Calculated properties

Crystal; Symmetry; Method; Bulk modulus K [GPa]
TaWCSe₂; P3m1; HSE06+D3(BJ); 99